formula & space group & theory & result \\
\hline
orthorhombic Cr$_3$WB$_4$ & Imm2, no. 44 & r²SCAN & plasma frequency 2.19 eV; rms Fermi velocity 2.26 ×10⁵ m/s; resistivity times mean free path 25.8 ×10⁻¹⁶ Ω m²; lowest plasma frequency 2.11 eV; highest plasma frequency 2.27 eV; resistivity times mean free path along best axis 24.1 ×10⁻¹⁶ Ω m² \\
tetragonal Au$_4$Ta & I4/mmm, no. 139 & r²SCAN & plasma frequency 6.50 eV; rms Fermi velocity 8.45 ×10⁵ m/s; resistivity times mean free path 10.1 ×10⁻¹⁶ Ω m²; lowest plasma frequency 5.50 eV; highest plasma frequency 6.94 eV; resistivity times mean free path along best axis 8.99 ×10⁻¹⁶ Ω m² \\
tetragonal CaSr$_9$Ba$_2$ & P4/mmm, no. 123 & r²SCAN & plasma frequency 2.10 eV; rms Fermi velocity 3.48 ×10⁵ m/s; resistivity times mean free path 42.8 ×10⁻¹⁶ Ω m²; lowest plasma frequency 1.76 eV; highest plasma frequency 2.26 eV; resistivity times mean free path along best axis 37.2 ×10⁻¹⁶ Ω m² \\
monoclinic Cu$_2$Ni$_4$Ca$_3$ & C2/m, no. 12 & r²SCAN & plasma frequency 3.46 eV; rms Fermi velocity 4.04 ×10⁵ m/s; resistivity times mean free path 17.4 ×10⁻¹⁶ Ω m²; lowest plasma frequency 2.96 eV; highest plasma frequency 3.98 eV; resistivity times mean free path along best axis 13.1 ×10⁻¹⁶ Ω m² \\
monoclinic Sn$_2$RuY$_2$ & C2/m, no. 12 & r²SCAN & plasma frequency 2.73 eV; rms Fermi velocity 3.99 ×10⁵ m/s; resistivity times mean free path 29.3 ×10⁻¹⁶ Ω m²; lowest plasma frequency 1.66 eV; highest plasma frequency 3.90 eV; resistivity times mean free path along best axis 15.9 ×10⁻¹⁶ Ω m² \\
monoclinic Rh$_2$Mg$_3$Y$_4$ & P2/m, no. 10 & r²SCAN & plasma frequency 3.12 eV; rms Fermi velocity 3.52 ×10⁵ m/s; resistivity times mean free path 19.0 ×10⁻¹⁶ Ω m²; lowest plasma frequency 2.82 eV; highest plasma frequency 3.48 eV; resistivity times mean free path along best axis 16.7 ×10⁻¹⁶ Ω m² \\
CuMgSnS4 & Imma & r²SCAN & plasma frequency 2.13 eV; rms Fermi velocity 2.41 ×10⁵ m/s; resistivity times mean free path 27.2 ×10⁻¹⁶ Ω m²; lowest plasma frequency 2.02 eV; highest plasma frequency 2.21 eV; resistivity times mean free path along best axis 25.7 ×10⁻¹⁶ Ω m² \\
La2Co2Ge2C & C2/m & r²SCAN & plasma frequency 2.38 eV; rms Fermi velocity 2.96 ×10⁵ m/s; resistivity times mean free path 28.1 ×10⁻¹⁶ Ω m²; lowest plasma frequency 1.81 eV; highest plasma frequency 2.69 eV; resistivity times mean free path along best axis 22.4 ×10⁻¹⁶ Ω m² \\
orthorhombic Y$_4$SiCBi & Cmcm, no. 63 & r²SCAN & plasma frequency 2.41 eV; rms Fermi velocity 3.20 ×10⁵ m/s; resistivity times mean free path 29.3 ×10⁻¹⁶ Ω m²; lowest plasma frequency 2.29 eV; highest plasma frequency 2.48 eV; resistivity times mean free path along best axis 27.5 ×10⁻¹⁶ Ω m² \\
orthorhombic PtHfGe & Pnma, no. 62 & r²SCAN & plasma frequency 0.94 eV; rms Fermi velocity 3.61 ×10⁵ m/s; resistivity times mean free path 208 ×10⁻¹⁶ Ω m²; lowest plasma frequency 0.82 eV; highest plasma frequency 1.13 eV; resistivity times mean free path along best axis 143 ×10⁻¹⁶ Ω m² \\
orthorhombic ordered Sc$_7$Hf$_{0.5}$Ti$_{0.5}$ & Amm2, no. 38 & r²SCAN & plasma frequency 1.87 eV; rms Fermi velocity 1.92 ×10⁵ m/s; resistivity times mean free path 29.9 ×10⁻¹⁶ Ω m²; lowest plasma frequency 1.85 eV; highest plasma frequency 1.92 eV; resistivity times mean free path along best axis 28.0 ×10⁻¹⁶ Ω m² \\
NbVCrMn & F-43m & r²SCAN & plasma frequency 5.01 eV; rms Fermi velocity 4.86 ×10⁵ m/s; resistivity times mean free path 10.9 ×10⁻¹⁶ Ω m²; spin polarisation of current -48 % \\
tetragonal AuIrTi$_2$ & P4/mmm, no. 123 & r²SCAN & plasma frequency 4.42 eV; rms Fermi velocity 3.70 ×10⁵ m/s; resistivity times mean free path 10.2 ×10⁻¹⁶ Ω m²; lowest plasma frequency 2.97 eV; highest plasma frequency 4.99 eV; resistivity times mean free path along best axis 7.94 ×10⁻¹⁶ Ω m² \\
monoclinic PaCr$_2$Na$_2$S$_6$ & C2/m, no. 12 & r²SCAN & plasma frequency 0.84 eV; rms Fermi velocity 1.22 ×10⁵ m/s; resistivity times mean free path 98.5 ×10⁻¹⁶ Ω m²; lowest plasma frequency 0.22 eV; highest plasma frequency 1.20 eV; resistivity times mean free path along best axis 52.5 ×10⁻¹⁶ Ω m² \\
HfZrNi4Al2 & P-6m2 & r²SCAN & plasma frequency 4.38 eV; rms Fermi velocity 3.91 ×10⁵ m/s; resistivity times mean free path 10.8 ×10⁻¹⁶ Ω m²; lowest plasma frequency 3.74 eV; highest plasma frequency 4.66 eV; resistivity times mean free path along best axis 9.52 ×10⁻¹⁶ Ω m² \\
HfZrPd4Ga2 & P-6m2 & r²SCAN & plasma frequency 4.63 eV; rms Fermi velocity 4.82 ×10⁵ m/s; resistivity times mean free path 12.4 ×10⁻¹⁶ Ω m²; lowest plasma frequency 3.49 eV; highest plasma frequency 5.11 eV; resistivity times mean free path along best axis 10.7 ×10⁻¹⁶ Ω m² \\
tetragonal AuSi$_2$As$_4$ & I-42m, no. 121 & r²SCAN & plasma frequency 3.37 eV; rms Fermi velocity 4.60 ×10⁵ m/s; resistivity times mean free path 23.1 ×10⁻¹⁶ Ω m²; lowest plasma frequency 2.12 eV; highest plasma frequency 3.84 eV; resistivity times mean free path along best axis 18.7 ×10⁻¹⁶ Ω m² \\
orthorhombic GaNiLa & Pnma, no. 62 & r²SCAN & plasma frequency 2.72 eV; rms Fermi velocity 3.04 ×10⁵ m/s; resistivity times mean free path 21.7 ×10⁻¹⁶ Ω m²; lowest plasma frequency 2.39 eV; highest plasma frequency 2.92 eV; resistivity times mean free path along best axis 19.3 ×10⁻¹⁶ Ω m² \\
tetragonal In$_4$Au$_3$MgSr$_2$ & P-4m2, no. 115 & r²SCAN & plasma frequency 5.47 eV; rms Fermi velocity 7.71 ×10⁵ m/s; resistivity times mean free path 13.1 ×10⁻¹⁶ Ω m²; lowest plasma frequency 4.85 eV; highest plasma frequency 5.75 eV; resistivity times mean free path along best axis 11.5 ×10⁻¹⁶ Ω m² \\
tetragonal Ru$_2$Mg$_5$La & P4$_2$/ncm, no. 138 & r²SCAN & plasma frequency 2.08 eV; rms Fermi velocity 2.91 ×10⁵ m/s; resistivity times mean free path 34.9 ×10⁻¹⁶ Ω m²; lowest plasma frequency 1.97 eV; highest plasma frequency 2.14 eV; resistivity times mean free path along best axis 34.0 ×10⁻¹⁶ Ω m² \\
rhombohedral Al$_2$Fe$_7$Sc$_3$ & R-3m, no. 166 & r²SCAN & plasma frequency 3.46 eV; rms Fermi velocity 3.40 ×10⁵ m/s; resistivity times mean free path 16.4 ×10⁻¹⁶ Ω m²; lowest plasma frequency 2.82 eV; highest plasma frequency 4.48 eV; resistivity times mean free path along best axis 11.3 ×10⁻¹⁶ Ω m² \\
tetragonal GaMnPt$_2$ & P4/mmm, no. 123 & r²SCAN & plasma frequency 4.92 eV; rms Fermi velocity 8.15 ×10⁵ m/s; resistivity times mean free path 17.7 ×10⁻¹⁶ Ω m²; lowest plasma frequency 3.45 eV; highest plasma frequency 6.98 eV; resistivity times mean free path along best axis 9.32 ×10⁻¹⁶ Ω m² \\
monoclinic Ga$_{21}$Ni$_{10}$Y$_4$ & C2/m, no. 12 & r²SCAN & plasma frequency 3.63 eV; rms Fermi velocity 5.22 ×10⁵ m/s; resistivity times mean free path 20.6 ×10⁻¹⁶ Ω m²; lowest plasma frequency 1.76 eV; highest plasma frequency 5.51 eV; resistivity times mean free path along best axis 9.37 ×10⁻¹⁶ Ω m² \\
tetragonal Zn$_2$Au$_4$Mg & I4/mmm, no. 139 & r²SCAN & plasma frequency 6.87 eV; rms Fermi velocity 11.2 ×10⁵ m/s; resistivity times mean free path 12.6 ×10⁻¹⁶ Ω m²; lowest plasma frequency 6.08 eV; highest plasma frequency 7.24 eV; resistivity times mean free path along best axis 11.9 ×10⁻¹⁶ Ω m² \\
cubic Ni$_2$Ta$_4$N & Fd-3m, no. 227 & r²SCAN & plasma frequency 2.22 eV; rms Fermi velocity 2.06 ×10⁵ m/s; resistivity times mean free path 22.8 ×10⁻¹⁶ Ω m² \\
orthorhombic Ni$_4$ZnO$_6$ & Cmcm, no. 63 & r²SCAN+U & plasma frequency 1.30 eV; rms Fermi velocity 1.70 ×10⁵ m/s; resistivity times mean free path 53.7 ×10⁻¹⁶ Ω m²; lowest plasma frequency 0.89 eV; highest plasma frequency 1.80 eV; resistivity times mean free path along best axis 31.2 ×10⁻¹⁶ Ω m² \\
hexagonal Rh$_3$LaGe$_2$ & P6/mmm, no. 191 & r²SCAN & plasma frequency 4.46 eV; rms Fermi velocity 7.45 ×10⁵ m/s; resistivity times mean free path 19.8 ×10⁻¹⁶ Ω m²; lowest plasma frequency 2.72 eV; highest plasma frequency 6.70 eV; resistivity times mean free path along best axis 9.40 ×10⁻¹⁶ Ω m² \\
cubic CoMgLa$_3$ & Pm-3m, no. 221 & r²SCAN & plasma frequency 4.32 eV; rms Fermi velocity 4.43 ×10⁵ m/s; resistivity times mean free path 12.0 ×10⁻¹⁶ Ω m² \\
ErAgSn & P63mc & r²SCAN & plasma frequency 2.02 eV; rms Fermi velocity 5.49 ×10⁵ m/s; resistivity times mean free path 71.9 ×10⁻¹⁶ Ω m²; lowest plasma frequency 1.39 eV; highest plasma frequency 2.27 eV; resistivity times mean free path along best axis 58.9 ×10⁻¹⁶ Ω m² \\
hexagonal Fe$_6$HfP$_4$ & P-6m2, no. 187 & r²SCAN & plasma frequency 0.90 eV; rms Fermi velocity 1.54 ×10⁵ m/s; resistivity times mean free path 97.8 ×10⁻¹⁶ Ω m²; lowest plasma frequency 0.87 eV; highest plasma frequency 0.96 eV; resistivity times mean free path along best axis 85.7 ×10⁻¹⁶ Ω m² \\
Ca2Cu2Ge3 & Cmcm & r²SCAN & plasma frequency 3.70 eV; rms Fermi velocity 5.62 ×10⁵ m/s; resistivity times mean free path 22.1 ×10⁻¹⁶ Ω m²; lowest plasma frequency 2.86 eV; highest plasma frequency 4.49 eV; resistivity times mean free path along best axis 15.0 ×10⁻¹⁶ Ω m² \\
tetragonal Al$_2$SrGe$_2$ & I4/mmm, no. 139 & r²SCAN & plasma frequency 2.52 eV; rms Fermi velocity 6.77 ×10⁵ m/s; resistivity times mean free path 53.0 ×10⁻¹⁶ Ω m²; lowest plasma frequency 2.48 eV; highest plasma frequency 2.55 eV; resistivity times mean free path along best axis 52.0 ×10⁻¹⁶ Ω m² \\